First-principles data

| crystal | space group | theory | remark | result |
|---|---|---|---|---|
| Sn6CuAg5 | R-3, rhombohedral | r²SCAN | - | volume of the unit cell (hexagonal axes, 36 atoms) 808.0 Å³ |
| MnIr3 | Pmm2, orthorhombic | r²SCAN | - | volume of the unit cell (Z = 1) 56.00 Å³ |
| Sr4GeTe2 | I-42d, tetragonal | r2SCAN+rVV10 | - | unit cell volume 952.0 Å³; number of atoms in the cell 28 |
| K2SrV4O12 | P4/nbm | r²SCAN | - | conventional cell volume (38 atoms) 634.6 Å³ |
| delta-yttrium dihydride | Fm-3m, cubic | MS2 | - | unit cell volume 139.5 Å³; number of atoms in the cell 12 |
| InAlN2 | R-3m, rhombohedral | PET-OMAD-S (machine-learned potential) | - | unit cell volume (hexagonal axes) 124.5 Å³; number of atoms in the cell 12 |
| FeSi-type OsSi | P213 | PET-OMat-S (machine-learned potential) | - | conventional cell volume (Z = 4) 110.2 Å³ |
| orthorhombic perovskite barium titanate | - | rigid-ion Morse (force field) | doubtful | unit-cell volume (Z = 2) 128.2 Å³; volume per atom 12.82 Å³ |
| BaCaZnSb2 | Cmc2_1, orthorhombic | r2SCAN+rVV10 | - | volume of the unit cell (Z = 4) 622.0 Å³; volume per atom 31.10 Å³ |
| Sc2HfZn6 | P6/mmm | r²SCAN | - | unit cell volume (9 atoms) 151.5 Å³; volume per atom 16.84 Å³ |
| ZrSSe | P3m1, trigonal | rev-vdW-DF2 | - | volume of the unit cell (3 atoms) 71.44 Å³; volume per atom 23.81 Å³ |
| Ru3SnC | Pm-3m, cubic | r²SCAN | - | cell volume (Z = 1) 67.25 Å³; volume per atom 13.45 Å³ |